First-principles data

* lanthanum oxysulfate (No. 15): DFT (r2SCAN) conventional cell volume 495.7 Å³, number of formula units Z 4, volume per atom 13.77 Å³
* K₂La₂MnTe₅ (No. 8): DFT (r2SCAN) conventional cell volume 1493 Å³, number of formula units Z 4
* cubic Laves phase LuAl2 (Fd-3m): DFT (PBE) conventional cell volume (Z = 8) 467.0 Å³
* La₄MoSbSe₂ (No. 10): DFT (r2SCAN) conventional cell volume (Z = 1) 248.2 Å³
* Na₂CaBiH (No. 123): hybrid DFT (HSE06) conventional cell volume 113.2 Å³, number of formula units Z 1, volume per atom 22.64 Å³
* theta-Al₂Cu: optB86b-vdW conventional cell volume 176.9 Å³, number of atoms in the cell 12
* Sr2Pd3ZnAl4 (P-4m2): DFT (r2SCAN) conventional cell volume 202.2 Å³, number of formula units Z 1, volume per atom 20.22 Å³
* Ba₅Cd₂Sb₄O₂ (No. 12): DFT (PBE) conventional cell volume 795.3 Å³, number of formula units Z 2
* ScTi3In3 (P63/m): DFT (PBEsol) conventional cell volume (Z = 2) 271.2 Å³
* In₄AlGaAs₄Sb₂ (No. 156): DFT (PBEsol) conventional cell volume (Z = 1) 341.8 Å³
* RuIr (No. 187): SevenNet-l3i5 (machine-learned potential) conventional cell volume 28.50 Å³, number of formula units Z 1
* CaAl₂O(BO₃)₂ (No. 155): DFT (r2SCAN) conventional cell volume (hexagonal axes, 36 atoms) 471.2 Å³, volume per atom 13.09 Å³
* Cu₄ZrTe₄ (No. 121): r2SCANh conventional cell volume (Z = 2) 449.6 Å³
* Ti3NiIr2Ga3 (P-62m): DFT (r2SCAN) conventional cell volume 130.9 Å³, number of formula units Z 1
* TaV₂N (No. 12): rev-vdW-DF2 conventional cell volume (8 atoms) 98.92 Å³
* 1T-niobium disulfide: DFT-LDA conventional cell volume 53.62 Å³, number of formula units Z 1
* LaHf₂Al₄ (No. 139): hybrid DFT (HSE06) conventional cell volume 297.7 Å³, number of formula units Z 2
* La2YFe3Si6 (C2/m): r2SCAN+SOC conventional cell volume 419.8 Å³, number of atoms in the cell 24
* CrTa4NbB6 (P2/m): hybrid DFT (HSE06) conventional cell volume (12 atoms) 137.4 Å³, volume per atom 11.45 Å³
* Ru₂Pt (No. 71): PET-OMat-S (machine-learned potential) conventional cell volume (6 atoms) 86.19 Å³, volume per atom 14.36 Å³
* SiSn (F-43m): GFN1-xTB (tight binding) conventional cell volume 219.7 Å³, number of atoms in the cell 8
* theta-Ni2Si (P63/mmc): DFT (PBEsol) conventional cell volume 63.78 Å³, number of atoms in the cell 6
* Y3Sc2GaN6 (Cm): DFT (PBEsol) conventional cell volume (Z = 2) 302.3 Å³
* CaIrO3-type sodium zinc fluoride: hybrid DFT (HSE06) conventional cell volume (Z = 4) 232.4 Å³
* C₁₂H₁₂Cl₃N₂Sb (No. 2): r2SCAN+rVV10 conventional cell volume (60 atoms) 703.8 Å³
* Ti₃Ni₃GaSi₂ (No. 189): DFT (PBE) conventional cell volume 122.0 Å³, number of atoms in the cell 9
* rock-salt TaC (Fm-3m): DFT (r2SCAN) conventional cell volume 88.80 Å³, number of atoms in the cell 8
* Ti₃TaSi₄ (No. 47): DFT (PBE) conventional cell volume (8 atoms) 120.6 Å³
* Rb₂PbSeS (No. 11): r2SCAN+rVV10 conventional cell volume (Z = 2) 385.2 Å³
* chalcopyrite CuBSe2 (I-42d): DFT (r2SCAN) conventional cell volume 270.2 Å³, number of atoms in the cell 16, volume per atom 16.89 Å³
* Co2O3 (I-4m2): r2SCAN+U+rVV10 conventional cell volume (10 atoms) 115.3 Å³
* Ca₂MgSb₂ (No. 36): r2SCAN+rVV10 conventional cell volume (Z = 4) 592.4 Å³, volume per atom 29.62 Å³